compound  symmetry  method  result
TlAg₂GaSe₄  I4̄  r²SCAN+rVV10  mean atomic volume 26.6 Å³ per atom
La₃Au₂Al₇  R3̄m  DFT (r2SCAN)  calculated band gap 0.00 eV